Q: What does r2SCAN give for Y10C3Sb4 [No. 139]?
A: The cell volume V (Z = 2) is 820.8 Å³ and the volume per atom is 24.14 Å³.

Q: What does r2SCAN give for BaHfAs2 [No. 12]?
A: The cell volume V is 212.8 Å³ and the number of atoms in the cell is 8.

Q: What does SevenNet-l3i5 (machine-learned potential) give for CuAu-ordered GaAs0.5P0.5 [No. 115]?
A: The cell volume V is 88.44 Å³ and the number of atoms in the cell is 4.

Q: What does rVV10 give for Ga2NP [No. 156]?
A: The cell volume V is 65.67 Å³ and the number of atoms in the cell is 4.

Task: estimate the r2SCAN+U result for CrReO4 [No. 12].
Answer: cell volume V 246.7 Å³, number of formula units Z 4 and volume per atom 10.28 Å³

Q: What does r2SCAN give for LaNi2Zn9 [No. 141]?
A: The cell volume V (Z = 4) is 720.5 Å³.

Q: What does r2SCAN+rVV10 give for TiFe7Si2 [No. 166]?
A: The cell volume V (hexagonal axes, Z = 3) is 334.2 Å³ and the volume per atom is 11.14 Å³.

Q: What does r2SCAN give for Pt3AlO2 [R-3m]?
A: The cell volume V (hexagonal axes, 36 atoms) is 437.4 Å³ and the volume per atom is 12.15 Å³.